Simulation summary

Ti₄CrMoCo₂ intermetallic [P4/mmm] was studied in PET-OMat-S (machine-learned potential), where its G_VRH equals 58.47 GPa, its Hill-averaged Young's modulus equals 155.8 GPa, its c11 equals 238.1 GPa, its c12 equals 130.0 GPa, its c13 equals 96.51 GPa and its c33 equals 270.9 GPa.